Simulation summary

sodium actinium lead sulfide (NaAcPb2S4) (Cmme) / HSE06 / unit-cell volume (Z = 4) 857.0 Å³
gallium(II) sulfide (R-3m) / PBE+D3(BJ) / unit-cell volume (hexagonal axes, 12 atoms) 258.1 Å³ / volume per atom 21.50 Å³